MgIrAuIn (P4mm, No. 99); r²SCAN; modulus of rigidity: 37.3 GPa; elastic modulus: 102 GPa; Poisson ratio: 0.36; mass density: 12.8 g/cm³; bulk modulus: 123 GPa; universal anisotropy factor A_U: 0.90
Y₁₂Cu₅Al (Immm, No. 71); r²SCAN; (ρλ)_max (worst transport axis): 42.8 ×10⁻¹⁶ Ω m²
Ba₂ZnCoO₂Te₂ (P3m1, No. 156); r²SCAN+rVV10 shifted to the HSE06 gap; calculated absorption onset energy minus bandgap: 0.28 eV; direct absorption onset at α = 10 μm⁻¹: 3.38 eV; optical absorption coefficient for vertical transitions at a wavelength of 589 nm: 0.00 per μm; ideal solar cell efficiency for a 0.5 μm thick absorber with direct absorption only: 8.2 %
WCo₂Ni (I4/mmm, No. 139); r²SCAN; ω_p: 3.87 eV; v_F,rms: 3.22 ×10⁵ m/s; λ × ρ_0: 11.9 ×10⁻¹⁶ Ω m²; minimum plasma energy ħω_p: 3.60 eV; maximum plasma frequency: 4.35 eV; ρ × λ (best axis): 8.43 ×10⁻¹⁶ Ω m²
non-crystalline (In₂O₃)₀.₅₈₇(MgO)₀.₄₁₃; r²SCAN (remark: a learned potential made the glass); static dielectric constant: 14.315
Ca3TaN3 (Cmcm), (001) surface, 10.2 Å film; N12; VBM depth below vacuum: 2.81 eV
Cs₄KH₃F₂ (Immm, No. 71); r²SCAN+rVV10; electric field gradient V_zz at K: -2.17 ×10²¹ V/m²; electric field gradient asymmetry η at the potassium nucleus: 0.31; absolute value of eQV_zz/h at the potassium nucleus: 3.17 MHz; K NQR frequency ν_NQR (highest line): 1.61 MHz; electric field gradient V_zz at F: 0.54 ×10²¹ V/m²; electric field gradient asymmetry η at the fluorine nucleus: 0.45
Au(111) [Fm3̄m]/TiB₂(101̄1) [P6/mmm]; r²SCAN+rVV10; work of separation: 2.73 J/m²; minimum atom–atom distance between film and substrate: 2.14 Å; contact potential: 0.57 eV
Zr₄InC₂Bi (P6̄m2, No. 187); r²SCAN; enthalpy of formation: -0.79 eV/atom
CaPb₂SnTe₄ (P2/m, No. 10); r²SCAN; K_0: 42 GPa
CaScSe₂ (P4/mmm, No. 123); MACE-MPA-0 (machine-learned potential); Voigt–Reuss–Hill shear modulus: 38.07 GPa; polycrystalline Young's modulus (Hill): 94.03 GPa; c11: 106.5 GPa; c12: 54.22 GPa; c13: 18.86 GPa; c33: 135.8 GPa
BaCuOsO₅ (C2/c, No. 15); r²SCAN+U; Ba 5d contribution to N(E_F) in states per eV per Ba atom: 0.038; Cu 3d contribution to N(E_F) in states per eV per Cu atom: 0.15; Os 5d contribution to N(E_F) in states per eV per Os atom: 0.70; O 2p contribution to N(E_F) in states per eV per O atom: 0.15
NiSb(101̄0) [P6₃/mmc]/Nb₃Te(100) [Pm3̄n]; r²SCAN+rVV10; work of separation: 2.57 J/m²; minimum atom–atom distance between film and substrate: 2.61 Å; contact potential: 0.97 eV
BaTiV₂O₈ (C2/m, No. 12), valence-band holes; r²SCAN + SOC; Seebeck coefficient S at room temperature and doping concentration 1e+18 cm⁻³: 669 μV/K; Seebeck coefficient S at room temperature and doping concentration 1e+19 cm⁻³: 471 μV/K; Seebeck coefficient S at room temperature and doping concentration 1e+20 cm⁻³: 275 μV/K; Seebeck coefficient S at room temperature and doping concentration 1e+21 cm⁻³: 94 μV/K
β-AlGa0.75In0.25O3/β-Ga1.25Al0.75O3 heterojunction on a (010) β-AlGa0.75In0.25O3 substrate; a dielectric-dependent hybrid + SOC (remark: this method failed a lab check: barrier for holes); E_v(β-AlGa0.75In0.25O3) - E_v(β-Ga1.25Al0.75O3): -0.112 eV
Na₃Mg₃Hf₇TaN₁₄ (R3, No. 146); GGA-PBEsol; K_0: 192 GPa